Simulation summary

Calculations on InxAl1−xN (x = 0.0625)/AlxGa1−xN (x = 0.75), coherently strained to (0001)-oriented GaN with HSE06 + SOC (remark: this method failed a lab check: barrier for holes) yield a ΔEv (In0.0625Al0.9375N relative to Al0.75Ga0.25N) of -0.120 eV.